Co4DyFe (space group P-6m2)
functional: GGA-PBEsol
unit cell volume (Z = 1): 78.85 Å³

ScW2C3 (space group C2/m)
functional: r2SCAN meta-GGA
conventional cell volume: 258.0 Å³
number of formula units Z: 4

C2In2TaZr3 (space group P3m1)
functional: GGA-PBEsol
volume of the unit cell (Z = 1): 137.3 Å³

Ca2O5Sc2 (space group C2/m)
functional: rigid-ion Morse (force field)
volume of the unit cell (18 atoms): 232.9 Å³

BiLi2S4Sb (space group Pmma)
functional: GGA-PBE
cell volume (16 atoms): 336.8 Å³

AlCu17P9 (space group Pmm2)
functional: r2SCAN meta-GGA
unit-cell volume: 736.6 Å³
number of formula units Z: 2

HfSnO4 (space group I41/a)
functional: r2SCAN meta-GGA
volume of the unit cell: 271.7 Å³
number of formula units Z: 4

PtV7 (space group Pm-3)
functional: r2SCAN meta-GGA
cell volume V: 108.3 Å³
number of formula units Z: 1
volume per atom: 13.54 Å³

AlBi2FeO6 (space group Fm-3m)
functional: GGA-PBE
cell volume V: 439.9 Å³
number of formula units Z: 4

I4Rb2Sn (space group Cmce)
functional: r2SCAN+rVV10
cell volume: 1326 Å³
number of formula units Z: 4

Ge3Si (space group P-4m2)
functional: MS2
volume of the unit cell: 88.29 Å³
number of formula units Z: 1

MgNiFe4O8 (space group R3m)
functional: rigid-ion Morse (force field)
unit cell volume (hexagonal axes): 425.4 Å³
number of atoms in the cell: 42
volume per atom: 10.13 Å³

BRe3Si2V3 (space group P-62m)
functional: r2SCAN meta-GGA
cell volume: 112.8 Å³
number of formula units Z: 1
volume per atom: 12.53 Å³

Mn3TaV2 (space group P4/mmm)
functional: GGA-PBEsol
unit-cell volume: 73.64 Å³
number of formula units Z: 1

CrNb12O9 (space group I4mm)
functional: r2SCANh
unit cell volume (Z = 2): 587.4 Å³

Al3Co4GaGe4 (space group I4mm)
functional: PET-OMat-S (machine-learned potential)
unit cell volume: 345.4 Å³
number of formula units Z: 2
volume per atom: 14.39 Å³

manganic oxide (space group R-3)
functional: r2SCAN meta-GGA
volume of the conventional unit cell (hexagonal axes): 300.9 Å³
number of formula units Z: 6

Si7Sn (space group P-4m2)
functional: GFN1-xTB (tight binding)
unit-cell volume: 184.3 Å³
number of formula units Z: 1

HfHgS2 (space group P3m1)
functional: r2SCAN meta-GGA
unit-cell volume: 107.2 Å³
number of atoms in the cell: 4
volume per atom: 26.80 Å³

Nb2S (space group P4/nmm)
functional: rVV10
conventional cell volume: 107.8 Å³
number of atoms in the cell: 6

PdTe2 (space group P-3m1)
functional: vdW-DF-cx
unit-cell volume: 72.42 Å³
number of formula units Z: 1

BaPt2SrZn3 (space group Cm)
functional: r2SCAN meta-GGA
conventional cell volume: 316.2 Å³
number of atoms in the cell: 14

SeTe3 (space group P3121)
functional: r2SCAN+rVV10
conventional cell volume (Z = 3): 386.8 Å³

baddeleyite-type hafnium(IV) oxide
functional: PET-OMAD-S (machine-learned potential)
unit cell volume (Z = 4): 135.9 Å³